- FeScSi (Pnma, No. 62): DFT-r2SCAN average volume per atom 15.4 Å^3/atom
- Nb8Fe2PdSb4 (I-42m): DFT-r2SCAN average volume per atom 18.4 Å^3/atom